Calculated properties

crystal, symmetry, case, functional, remark, result
amorphous Si₀.₆₂Zr₀.₂₃B₀.₁₅O₁.₉₂₅, -, -, r²SCAN+rVV10, a learned potential made the glass; the cells have voids, mean Born charge (B) 2.35 e; mean Born charge (O) -1.81 e; mean Born charge (Si) 3.39 e; mean Born charge (Zr) 4.44 e
Cd₃Hg₂Se₂Te₃, "R3m, No. 160", -, r²SCAN, without LO-TO splitting, highest zone-center phonon frequency 185 cm⁻¹
Mn6AlSi, C2/m, (112) surface, r²SCAN, -, work function 4.40 eV
Ac₅Am, "Cmmm, No. 65", -, r²SCAN, -, mean Bader charge (Ac) 0.04 e; mean Bader charge (Am) -0.18 e
MgCu2-type GdCo₂, -, (331) surface, r²SCAN, -, surface energy 1.47 J/m²
Rh₅Sn, "Cmmm, No. 65", -, r²SCAN, -, volume 14.6 Å³ per atom
Sc₄MnRu₅, "P4/mmm, No. 123", -, r²SCAN, -, bulk modulus 158 GPa
Pd₃Cd₂In, "Cmmm, No. 65", -, r²SCAN, -, colour CIELAB (L*) 78; colour CIELAB (a*) 9; colour CIELAB (b*) 15; colour CIELAB (C*) 18
LaY2Mg3Ir3, Amm2, -, r²SCAN, -, interband ε2 (0.5 eV) 48; interband ε2 (0.75 eV) 47; interband ε2 (1 eV) 44; interband ε2 (1.25 eV) 36; interband ε2 (1.5 eV) 28; interband ε2 (2 eV) 21
TmPt₂, "Fd3̄m, No. 227", -, HSE06, 4f moments left out, net magnetic moment 0.06 μB per atom
Cd₂Sn₂SbP₃, "C2, No. 5", Ni_Sn center, HSE06, -, transition level above valence band (-1/-2) 0.53 eV; transition level below conduction band (-1/-2) 0.27 eV
cubic Ca(111)/cubic ScAl₃(111) stack, -, -, r²SCAN+rVV10, -, work of separation 1.77 J/m²; shortest distance across 2.98 Å; contact potential -1.17 eV
Ba2TmNbO6, Fm-3m, "Zr on Tm's site, in the growth that favours it most", r²SCAN with HSE06 band edges, further charges may be stable, formation energy with Fermi level at valence band top (charge +1) -4.04 eV
Sc5Ni2PtIn2, P4/mbm, -, r²SCAN, -, states at the Fermi level 0.64 per eV per atom
orthorhombic Zn₂SnO₄(100) [spinel (110)]/rhombohedral RbLaS₂(101̄4) heterostructure, -, -, r²SCAN+rVV10 with HSE06 band edges, -, valence offset (film less substrate) -1.64 eV; conduction offset (film less substrate) -2.25 eV
Pd₈As₂Se, "C2/m, No. 12", -, r²SCAN, -, formation energy -0.30 eV per atom
amorphous Zr2Al2O7, -, "holes trapped by the film itself, mean over sites", r²SCAN, the same calculation in HSE06 failed its lab check; a learned potential made the glass, transition level above valence band (+2/+1) 0.36 eV; transition level above valence band (+1/0) 0.19 eV; transition level above valence band (+2/0) 0.28 eV
Ba4Au3Si20, Pm-3n, "(110) surface, ending in half a plane of BaAu over Si", r²SCAN, -, work function 3.82 eV
ZrTiAuIn, "P4mm, No. 99", -, r²SCAN, -, unscreened plasma energy of free electrons 4.34 eV; least unscreened plasma energy over polarisations 3.20 eV; lowest plasmon 13.04 eV; sunlight absorbed by an opaque piece 44 %; daylight through a 10 nm film 30 %; width of hyperbolic range 0.00 eV
CsMn₂V₂O₇Cl, "Pma2, No. 28", "(010) surface, outermost layer half a layer of Mn₂Cl₂, subsurface Cs, from the bulk band edges", HSE06, -, surface ionization energy 6.40 eV
C4H6AgN3O5, Pnma, -, r²SCAN+rVV10, -, electron density of states mass 5.9 m_e; effective density of conduction states at 300 K 3.6e+20 per cm³; distance to the next conduction band 0.00 eV; hole mass 8.9 m_e; hole density of states mass 15 m_e; effective density of valence states at 300 K 1.5e+21 per cm³
LiNbTeO6, R3, -, HSE06, -, computed smallest direct gap 4.260 eV
Na₂LaInI₆, "R3, No. 146", -, r²SCAN+rVV10, -, volume 41.5 Å³ per atom
Mn₂Co₃Al, "Cmmm, No. 65", (010) surface, RPBE, "on the MnCo side of (010), next to Co and Mn", barrier to splitting gaseous N2 in RPBE 0.60 eV; barrier to splitting adsorbed N2 in RPBE 0.99 eV; transition-state energy for splitting N2 in RPBE 0.60 eV; energy of N2's fragments side by side in RPBE -1.69 eV